First-principles data

We ran r²SCAN on delafossite YbAgO₂ and found that its vibrational free energy (50 K) is 49 meV/atom, its vibrational free energy (100 K) is 45 meV/atom, its vibrational free energy (200 K) is 29 meV/atom, its vibrational free energy (298 K) is 4 meV/atom, its vibrational free energy (600 K) is -112 meV/atom and its vibrational free energy (1000 K) is -323 meV/atom.
We ran r²SCAN on Cu₄TiTe₄ (I-42m) and found that its vibrational free energy (50 K) is 25 meV/atom, its vibrational free energy (100 K) is 19 meV/atom, its vibrational free energy (200 K) is -5 meV/atom, its vibrational free energy (298 K) is -40 meV/atom, its vibrational free energy (600 K) is -192 meV/atom and its vibrational free energy (1000 K) is -453 meV/atom.
We ran r²SCAN on calcite-type ScBO₃ and found that its vibrational free energy (50 K) is 100 meV/atom, its vibrational free energy (100 K) is 99 meV/atom, its vibrational free energy (200 K) is 94 meV/atom, its vibrational free energy (298 K) is 83 meV/atom, its vibrational free energy (600 K) is 19 meV/atom and its vibrational free energy (1000 K) is -116 meV/atom.
We ran r2SCAN+rVV10 on Mg(H₂SO₄)₂(HSO₄)₂ (P2₁/c) and found that its vibrational free energy (50 K) is 143 meV/atom, its vibrational free energy (100 K) is 142 meV/atom, its vibrational free energy (200 K) is 134 meV/atom, its vibrational free energy (298 K) is 122 meV/atom, its vibrational free energy (600 K) is 58 meV/atom and its vibrational free energy (1000 K) is -71 meV/atom.